First-principles data

r²SCAN run on AlTh2H4 (I4/mcm) finished: free-carrier plasma energy without interband screening = 3.37 eV, smallest eigenvalue of the unscreened plasma frequency tensor = 2.96 eV, lowest plasmon frequency = 15.68 eV, LSPR quality factor −ε′/ε″ (λ = 633 nm) = 0.21, solar absorptance of an opaque sample = 43 %, fraction of daylight transmitted by a 10-nm-thick film = 25 %
r²SCAN run on GaZr2Mg (P4/mmm) finished: free-carrier plasma energy without interband screening = 4.26 eV, smallest eigenvalue of the unscreened plasma frequency tensor = 3.01 eV, lowest plasmon frequency = 15.29 eV, solar absorptance of an opaque sample = 43 %, fraction of daylight transmitted by a 10-nm-thick film = 27 %, hyperbolic bandwidth = 0.00 eV
r²SCAN run on Al3Ru4Zr (P4/mmm) finished: free-carrier plasma energy without interband screening = 5.06 eV, smallest eigenvalue of the unscreened plasma frequency tensor = 4.97 eV, solar absorptance of an opaque sample = 45 %, fraction of daylight transmitted by a 10-nm-thick film = 42 %, interband ε2 averaged over 800–2500 nm = 24
r²SCAN run on La2AsO2 (I4/mmm) finished: free-carrier plasma energy without interband screening = 3.65 eV, smallest eigenvalue of the unscreened plasma frequency tensor = 0.17 eV, lowest plasmon frequency = 1.92 eV, width of the transparency window above the plasmon = 1.22 eV, solar absorptance of an opaque sample = 57 %, fraction of daylight transmitted by a 10-nm-thick film = 95 %
r²SCAN run on PtIr4Rh5 (P4/mmm) finished: free-carrier plasma energy without interband screening = 7.97 eV, smallest eigenvalue of the unscreened plasma frequency tensor = 6.66 eV, LSPR quality factor −ε′/ε″ (λ = 633 nm) = 0.85, solar absorptance of an opaque sample = 18 %, fraction of daylight transmitted by a 10-nm-thick film = 9 %, hyperbolic bandwidth = 0.00 eV
r²SCAN run on GaMoIr2 (P4/mmm) finished: free-carrier plasma energy without interband screening = 6.00 eV, smallest eigenvalue of the unscreened plasma frequency tensor = 5.92 eV, solar absorptance of an opaque sample = 39 %, fraction of daylight transmitted by a 10-nm-thick film = 13 %, hyperbolic bandwidth = 0.00 eV, interband ε2 averaged over 800–2500 nm = 27
r²SCAN run on Zn2NiY (Cmcm) finished: free-carrier plasma energy without interband screening = 5.53 eV, smallest eigenvalue of the unscreened plasma frequency tensor = 3.86 eV, lowest plasmon frequency = 13.37 eV, LSPR quality factor −ε′/ε″ (λ = 633 nm) = 0.68, solar absorptance of an opaque sample = 31 %, fraction of daylight transmitted by a 10-nm-thick film = 33 %
r²SCAN run on Sc4Bi2PSe (P2/m) finished: free-carrier plasma energy without interband screening = 3.30 eV, smallest eigenvalue of the unscreened plasma frequency tensor = 2.74 eV, lowest plasmon frequency = 16.40 eV, solar absorptance of an opaque sample = 57 %, fraction of daylight transmitted by a 10-nm-thick film = 31 %, hyperbolic bandwidth = 0.00 eV